crystal  space group  method  remark  result
tetragonal BeHgTe2  I-42d  HSE06  -  cell volume 446.7 Å³; number of atoms in the cell 16
hexagonal PdCaO3  P63mc  MS1  -  unit cell volume (10 atoms) 137.1 Å³
tetragonal Al2NiCo  P4/mmm  r2SCAN  -  unit cell volume (Z = 1) 46.40 Å³; volume per atom 11.60 Å³
cubic PtIrZrLi  F-43m  r2SCAN  -  unit cell volume 251.5 Å³; number of formula units Z 4
tetragonal Sn2Cu2Ba  P4/nmm  r2SCAN  -  conventional cell volume 235.2 Å³; number of atoms in the cell 10
SmNiRuGe2  I-4m2  HSE06  doubtful: the run may have ended in a false, metastable or unconverged electronic or spin state  unit-cell volume (10 atoms) 178.0 Å³
HgTe  P42/mnm  PET-OMat-S (machine-learned potential)  -  cell volume V 313.0 Å³; number of formula units Z 4; volume per atom 39.12 Å³
InAl2AsSb2  P3m1  PBE0  -  cell volume V (Z = 1) 173.3 Å³; volume per atom 28.89 Å³
Ti3S2Se4  P-3m1  rVV10  -  conventional cell volume (9 atoms) 194.1 Å³
hexagonal Ga3PdSr2  P-6m2  BEEF-vdW  -  conventional cell volume (Z = 1) 157.0 Å³
Ba3Yb2O5Cl2  I4/mmm  r2SCAN+rVV10  -  volume of the conventional unit cell (Z = 2) 464.9 Å³; volume per atom 19.37 Å³
rhombohedral Y4GeS3  R-3m  r2SCAN  -  unit cell volume (hexagonal axes, 24 atoms) 537.1 Å³